Compound & Space group & System & observed & Theory & Bulk modulus K [GPa] \\
\hline
AsPRb$_2$Zn$_2$ & No. 187 & 1/1 SL & - & DFT (r2SCAN) & 38 \\
MnO$_2$Zn & No. 33 & - & - & r²SCAN+U & 134 \\
BiIn$_4$NP$_2$ & No. 156 & - & - & DFT (PBEsol) & 60 \\
Si$_2$C$_2$H$_3$Cl$_5$ & No. 2 & - & - & r²SCAN+rVV10 & 10 \\
BrClP$_2$Sr$_4$ & No. 10 & - & - & r²SCAN+rVV10 & 35 \\
CoPd$_5$Te$_4$ & No. 23 & - & - & DFT (r2SCAN) & 102 \\
Hf$_2$S & No. 164 & - & - & DFT (r2SCAN) & 139 \\
CaCu$_2$Si & No. 194 & - & - & DFT (r2SCAN) & 74 \\
CuSr$_2$Zn$_7$ & No. 115 & - & - & DFT (r2SCAN) & 57 \\
Al$_5$Cu$_4$Ir & No. 83 & - & - & DFT (PBEsol) & 153 \\
Ge$_2$Te & No. 11 & - & - & r²SCAN+rVV10 & 37 \\
C$_2$CoGd & No. 38 & - & - & DFT (r2SCAN) & 173 \\
Sc2ZrTe4 & C2/m & - & - & DFT (r2SCAN) & 52 \\
Ba2CaNbSe6 & C2/m & - & - & DFT (PBEsol) & 47 \\
HfMnNi$_4$ & No. 216 & - & - & DFT (r2SCAN) & 188 \\
C$_8$H$_8$HgN$_4$S$_2$ & No. 43 & - & - & r²SCAN+rVV10 & 16 \\
Sc2Mg2Ag2AuZn & P-4m2 & - & - & DFT (r2SCAN) & 85 \\
AsCrO$_4$ & No. 74 & - & - & r²SCAN+U & 103 \\
Co$_8$Hf$_3$Ni & No. 160 & - & - & DFT (r2SCAN) & 182 \\
Zr3AlN & Cmcm & - & - & DFT (r2SCAN) & 146 \\
rhombohedral K$_2$O$_3$Sn$_2$ & No. 166 & - & - & DFT (r2SCAN) & 33 \\
Al$_2$Ga$_7$Y$_3$ & No. 65 & - & - & DFT (r2SCAN) & 77 \\
BaSSe$_2$ & No. 113 & - & - & r²SCAN+rVV10 & 37 \\
AlO$_6$RhSr$_2$ & No. 225 & - & - & DFT (r2SCAN) & 182 \\
hcp Dy & No. 194 & - & bulk modulus = 40.5 GPa (α, 298 K) & rVV10 & 43 \\
SrCa2LaSe4 & P2/m & - & - & r²SCAN+rVV10 & 57 \\
Ti5MoNi4 & P4/mmm & - & - & DFT (r2SCAN) & 167 \\
Cd2MoO4(SeO3) & P21 & - & - & DFT (r2SCAN) & 43 \\
KRhS$_2$ & No. 160 & - & - & DFT (r2SCAN) & 72 \\
As$_8$BaGa$_2$K$_3$Mn$_6$ & No. 164 & - & - & DFT (r2SCAN) & 43 \\
O$_3$OsSr & No. 62 & - & - & DFT (r2SCAN) & 200 \\
Ag$_3$Al$_2$Hg & No. 187 & - & - & DFT (r2SCAN) & 91 \\